Computed values

Calculations on Hf2PS2 (R-3m) with r²SCAN+rVV10 yield a magnetic moment of 0.00 μB/formula unit.

With r2SCAN meta-GGA, we obtain for F6 Pd1 Sn1 (R-3, rhombohedral) a magnetic moment of 0.00 μB/formula unit.

Calculations on Be3 Ge1 N10 Si4 Zn2 (Pmc2<sub>1</sub>, orthorhombic) with HSE06 hybrid DFT yield a magnetic moment of 0.00 μB/formula unit.

Calculations on Au4 S3 Sr1 (Ibam, orthorhombic) with r2SCAN meta-GGA yield a magnetic moment of 0.00 μB/formula unit.

Calculations on Ag1 Co1 (P3m1, trigonal) with GGA-PBEsol (remark: another spin order may be lower) yield a magnetic moment of 1.65 μB/formula unit.

Calculations on B1 P1 S4 (I222, orthorhombic) with r²SCAN+rVV10 yield a magnetic moment of 0.00 μB/formula unit.

With r²SCAN+rVV10, we obtain for α-AlF<sub>3</sub> a magnetic moment of 0.00 μB/formula unit.

With r²SCAN+U, we obtain for Ge2 Mg1 Ni1 O6 (P2<sub>1</sub>/c, monoclinic) a magnetic moment of 0.00 μB/formula unit.

With r2SCAN meta-GGA, we obtain for Al3 Fe7 (C2/m, monoclinic) a magnetic moment of 17.16 μB/formula unit.

Calculations on Be1 K2 P4 Ru3 (C222, orthorhombic) with r²SCAN+rVV10 yield a magnetic moment of 0.00 μB/formula unit.

With SCAN, we obtain for Co2 Pd1 Pt1 (C2/m, monoclinic) (remark: another spin order may be lower) a magnetic moment of 4.40 μB/formula unit.

Calculations on Ga3 In1 (Pmc2<sub>1</sub>, orthorhombic) with r2SCAN meta-GGA yield a magnetic moment of 0.00 μB/formula unit.

Calculations on Fe4RhPd2Ni (P4/mmm) with r2SCAN meta-GGA (remark: another spin order may be lower) yield a magnetic moment of 14.21 μB/formula unit.

With optB88-vdW, we obtain for VPbO2 (R-3m) (remark: another spin order may be lower) a magnetic moment of 1.79 μB/formula unit.

With r2SCAN meta-GGA, we obtain for F1 H2 N1 Zn1 (Pmm2, orthorhombic) a magnetic moment of 0.00 μB/formula unit.

With r2SCAN meta-GGA, we obtain for Li1 S2 Zr1 (R-3m, rhombohedral) a magnetic moment of 0.00 μB/formula unit.

With revPBE, we obtain for N3 V1 W2 (Immm, orthorhombic) (remark: not the ground state) a magnetic moment of 1.89 μB/formula unit.

Calculations on Hf1 O5 W1 (P-1, triclinic) with r²SCAN+rVV10 yield a magnetic moment of 0.00 μB/formula unit.

Calculations on In1 Ta1 (P4/nmm, tetragonal) with r2SCAN meta-GGA yield a magnetic moment of 0.00 μB/formula unit.

With r2SCAN meta-GGA, we obtain for Co1 P2 Sc3 (Pnma, orthorhombic) a magnetic moment of 0.00 μB/formula unit.

With r2SCAN meta-GGA, we obtain for MnNiCuSi (F-43m) a magnetic moment of 3.95 μB/formula unit.

With B3LYP, we obtain for β-FeSO<sub>4</sub> (remark: other calculations of this phase find no net moment) a magnetic moment of 4.00 μB/formula unit.

With B3LYP, we obtain for Al8 Ga3 In1 P12 (P1, triclinic) a magnetic moment of 0.00 μB/formula unit.

With r2SCAN meta-GGA, we obtain for BaOsF6 (R-3) a magnetic moment of 2.0 μB/formula unit.

With r2SCAN meta-GGA, we obtain for Ga4 N10 Na3 Nb3 (P3m1, trigonal) a magnetic moment of 0.00 μB/formula unit.

With r2SCAN meta-GGA, we obtain for Mg3NbO5 (P321) a magnetic moment of 0.00 μB/formula unit.

Calculations on VTaO4 (P21/c) with GAM (remark: other calculations of this phase find no net moment) yield a magnetic moment of 2.00 μB/formula unit.

Calculations on Cd4Te3S (R3m) with HSE06 hybrid DFT yield a magnetic moment of 0.00 μB/formula unit.

Calculations on Cl1 O4 P1 U1 (Cmcm, orthorhombic) with HSE06 hybrid DFT yield a magnetic moment of 2.00 μB/formula unit.

Calculations on Co1 Cu3 Ni1 (Imm2, orthorhombic) with HSE06 hybrid DFT (remark: another spin order may be lower) yield a magnetic moment of 2.67 μB/formula unit.

Calculations on γ-Ni<sub>31</sub>Si<sub>12</sub> with r²SCAN0 yield a magnetic moment of 0.34 μB/formula unit.

Calculations on F6 Ga1 V1 (R-3, rhombohedral) with HSE06 hybrid DFT yield a magnetic moment of 2.0 μB/formula unit.